Computed values

crystal  space group  functional  remark  total spin moment [μB/formula unit]
trigonal VTi3S4Te4  P3m1  LDA  another spin order may be lower  0.68
orthorhombic V5B6  Pmma  r²SCAN  -  0.00
Mn3Al2Si3O12  Ia-3d  PBEsol  in its own antiferromagnetic order  0.00
triclinic FeO (iron monoxide)  P-1  r²SCAN+U  -  0.1